With r²SCAN, we obtain for a neutral Cu vacancy (next to 12 Cu) in Ag4Cu3 (space group R-3m) (28-atom cell) a DOS within ~0.4 eV of E_F of 0.275 states/eV per atom.

Calculations on the neutral point defect Ni_Zr in Al3CuNiPdZr3 (space group P-6, no. 174) (calculated in a cell of 27 atoms) with HSE yield a DOS within ~0.4 eV of E_F of 0.474 states/eV per atom.

With rev-vdW-DF2, we obtain for TiHfTeS2Se (space group P1, no. 1) a DOS within ~0.4 eV of E_F of 0.312 states/eV per atom and a ΔE_mix vs. Cm HfTiS3Se and Cm HfTiTe3Se of 23.13 meV/atom.

With r²SCAN, we obtain for Ni2Co2Ir (space group P4/n, no. 85) a DOS within ~0.4 eV of E_F of 0.974 states/eV per atom, a spin polarisation of the electronic states near the Fermi level of -57.09 % and a maximum local spin moment of 1.975 μB.

With r2SCAN+rVV10+SOC, we obtain for the point defect As_Se in cobalt monoselenide (space group P-3m1, no. 164) (1 of 18 replaced) a DOS within ~0.4 eV of E_F of 0.932 states/eV per atom.

Calculations on orthorhombic Re2U (biaxially strained by +2% in the (001) plane) with TASK yield a DOS within ~0.4 eV of E_F of 1.419 states/eV per atom.

With r²SCAN, we obtain for GaLiCo4Ge2 (space group P4/mmm, no. 123) ((1,1) superlattice) a DOS within ~0.4 eV of E_F of 0.575 states/eV per atom.

Calculations on the point defect Mg_Cu (site 5 of 5) in Cu11NiPt4 (space group Fmmm, no. 69) (1 of 22 replaced) with HSE yield a DOS within ~0.4 eV of E_F of 0.333 states/eV per atom.